{"formula": "amorphous gallium-oxygen (40 at.% Ga and 60 at.% O)", "case": "Ag_i, mean over sites, Fermi level at the valence band's top, against fcc Ag", "xc": "r²SCAN", "remark": "the same calculation in HSE06 failed its lab check; a learned potential made the glass", "defect formation energy (q = +2) [eV]": -0.55, "defect formation energy (q = +1) [eV]": -0.34}